DFT results

1. C3H6S4 (space group P21/c, No. 14): r2SCAN+rVV10 linear pressure coefficient of Eg -116 meV/GPa, computed slope of Eg versus the natural logarithm of volume 1.66 eV, computed slope of the minimum direct gap vs. ln(V/V0) 1.55 eV, bulk modulus of elasticity 14.3 GPa
2. Au (space group Fm-3m, No. 225): revPBE+D3 B0 171 GPa [lab value: bulk modulus = 173.2 GPa (fcc, 293 K)]
3. SbO(AsO4) (space group P212121, No. 19), V_{O} center, site 4a at 0.19 0.02 0.81, in the growth that favours it most: r2SCAN with HSE06 band edges formation energy (charge +2, Fermi level at VBM) -3.00 eV, formation energy (charge +1, Fermi level at VBM) -0.18 eV, formation energy (charge 0, Fermi level at VBM) 1.26 eV, formation energy (charge -1, Fermi level at VBM) 4.84 eV, formation energy (charge -2, Fermi level at VBM) 8.85 eV
4. Mg2SiO4 (space group P-3m1, No. 164): r2SCAN specific heat at constant volume at 298 K 0.827 kJ/(kg K)
5. TlBeCrTe3 (space group P21/m, No. 11): r2SCAN+rVV10 TMF 313 K, Curie–Weiss temperature 296 K, spin wave (SW) bandwidth WSW 81 meV, highest magnon speed 4.1 km/s
6. Zn2BeO3 (space group Imm2, No. 44): r2SCAN electron density-of-states effective mass 0.31 mₑ, Nc at 300 K 4.4e+18 per cm³, hole effective mass 1.3 mₑ, hole density-of-states effective mass 2.3 mₑ, effective density of states in the valence band at 300 K 8.8e+19 per cm³, energy separation between the two highest valence bands 0.11 eV
7. InSbO2F4 (space group P21/c, No. 14), (100)-oriented surface: r2SCAN+rVV10 (remark: from the mean of two faces 1.8 eV apart) surface ionisation potential from a semi-local functional 7.96 eV, surface electron affinity (semilocal DFT) 5.95 eV
8. alpha-quartz-type BAsO4, N_{O} center, site 6c at 0.13 0.72 0.29: r2SCAN with HSE06 band edges unpaired electron number in the q = +1 state 2, unpaired electron number in the q = 0 state 1, unpaired electron number in the q = -1 state 0.00
9. TlIn2SnBr5 (space group Cmc21): r2SCAN+rVV10 6s orbital population per Tl atom (occupied states) 1.9, occupied Tl 6s band center relative to the valence band maximum -4.46 eV, 6p orbital population per Tl atom (occupied states) 0.8, 5s orbital population per In atom (occupied states) 1.9, occupied In 5s band center relative to the valence band maximum -2.63 eV, 5p orbital population per In atom (occupied states) 0.8
10. CsNaZnBr4 (space group P21/m, No. 11): r2SCAN+rVV10 dNN(Zn–Br) 2.37 Å, dNN(Na–Br) 2.86 Å, dNN(Cs–Br) 3.45 Å
11. In6PAs2Sb3 (space group P3m1, No. 156), Te_{As} center (site 2 of 2), 1 in 6: PBEsol (remark: doubtful) substitution energy 0.07 eV
12. D024 ZrPt3 (space group P63/mmc): r2SCAN B0 241 GPa
13. Fe2P2O7 (space group P-1, No. 2): r2SCAN+U ρ 3.85 g cm⁻³, energy above the convex hull of competing phases -16 meV atom⁻¹
14. O1-CoO2 (space group P-3m1): r2SCAN+U+rVV10 phonon free energy Fph(50 K) 85 meV atom⁻¹, phonon free energy Fph(100 K) 84 meV atom⁻¹, phonon free energy Fph(200 K) 79 meV atom⁻¹, phonon free energy Fph(298 K) 69 meV atom⁻¹, phonon free energy Fph(600 K) 5 meV atom⁻¹, phonon free energy Fph(1000 K) -133 meV atom⁻¹
15. BaZr2F11 (space group Ibam): r2SCAN E_form -3.73 eV per atom
16. stannite-type Cu2ZnGeTe4, electron transport: r2SCAN with spin–orbit coupling (remark: The undoped crystal's own electrons and holes change the coefficient by 10 μV/K or more up to 10²⁰ per cm³ at 300 K, up to 10²⁰ at 600 K and up to 10²⁰ at 900 K, and the second set's often at heavier doping and lower temperature too. Those values hang on the overlap, and on giving electrons and holes the same relaxation time. r2SCAN can close a real gap. HSE06 gives these bands a gap of 0.22 eV) Seebeck coefficient S at T = 900 K and doping concentration 1e+18 cm⁻³ -3 uV/K, Seebeck coefficient S at T = 900 K and doping concentration 1e+19 cm⁻³ -7 uV/K, Seebeck coefficient S at T = 900 K and doping concentration 1e+20 cm⁻³ -39 uV/K, Seebeck coefficient S at T = 900 K and doping concentration 1e+21 cm⁻³ -70 uV/K